We ran r2SCAN on Na1 O6 Re2 (P4/mmm) and found that its cell volume is 109.1 Å³, its number of formula units Z is 1 and its volume per atom is 12.12 Å³.
When nickel (P6₃/mmc) is calculated with PBE, the cell volume is 43.68 Å³ and the number of atoms in the cell is 4.
We ran SG4 on Mg1 Nb2 O5 (Cmcm) and found that its cell volume is 392.8 Å³ and its number of atoms in the cell is 32.
We ran HSE06 on Ag1 Mo6 Ni1 (Pm-3) and found that its cell volume (Z = 1) is 119.1 Å³.
We ran PBEsol on Ba2AlNbO6 (Fm-3m) and found that its cell volume (Z = 4) is 499.8 Å³ and its volume per atom is 12.49 Å³.
We ran PBE on α-tin (Fd-3m) and found that its cell volume (8 atoms) is 292.1 Å³.
We ran r2SCAN on Al1 Co1 Ga2 (Cmcm) and found that its cell volume is 222.1 Å³ and its number of atoms in the cell is 16.
We ran rVV10 on SnS (P63mc) and found that its cell volume (8 atoms) is 221.1 Å³.
We ran r2SCAN+rVV10 on Ir2 Pt7 (P-31m) and found that its cell volume (9 atoms) is 133.9 Å³.
We ran LDA on GaAlNSb (P3m1) and found that its cell volume is 70.64 Å³ and its number of formula units Z is 1.
When Ba2 Mn3 O7 Y1 (Pmmm) is calculated with PBE+U, the cell volume (Z = 1) is 189.8 Å³ and the volume per atom is 14.60 Å³.
When Al1 B2 Co2 (Pmmm) is calculated with r2SCAN, the cell volume is 89.00 Å³, the number of atoms in the cell is 10 and the volume per atom is 8.900 Å³.
We ran r2SCAN+rVV10 on Pr3 Sb1 Se3 (R3c) and found that its cell volume (hexagonal axes) is 1140 Å³ and its number of formula units Z is 6.
When Ni8 Ta1 (I4/mmm) is calculated with r2SCAN, the cell volume is 200.9 Å³, the number of formula units Z is 2 and the volume per atom is 11.16 Å³.
When Al2 As1 Bi3 In2 (Pmm2) is calculated with PBEsol, the cell volume (Z = 1) is 257.6 Å³.
We ran PBE on Ba3CdP2O (P4/mmm) and found that its cell volume is 229.6 Å³ and its number of formula units Z is 1.
When Cd1 Cs2 Se8 Sn3 (P2₁2₁2₁) is calculated with r2SCANh, the cell volume (56 atoms) is 1984 Å³ and the volume per atom is 35.43 Å³.
We ran PBEsol on Ag3 Bi1 Ca3 P2 (P-6) and found that its cell volume (Z = 1) is 190.7 Å³ and its volume per atom is 21.19 Å³.
When Sr1 Tl1 (Pm-3m) is calculated with SCAN, the cell volume (Z = 1) is 65.48 Å³.
When monoclinic calcium carbide-II is calculated with r2SCAN, the cell volume is 193.9 Å³ and the number of atoms in the cell is 12.
We ran MACE-MPA-0 (machine-learned potential) on Al5 As5 Sc1 Se1 (P1) and found that its cell volume is 228.0 Å³ and its number of atoms in the cell is 12.
When Cd2 Pb1 Se4 Zn1 (I-42m) is calculated with PBEsol, the cell volume (16 atoms) is 460.2 Å³ and the volume per atom is 28.76 Å³.
When Mn2FeAl3 (P4/mmm) is calculated with MACE-MPA-0 (machine-learned potential), the cell volume is 76.44 Å³ and the number of formula units Z is 1.
We ran r2SCAN on o-hafnium oxide (Pca2₁) and found that its cell volume (Z = 4) is 133.6 Å³ and its volume per atom is 11.13 Å³.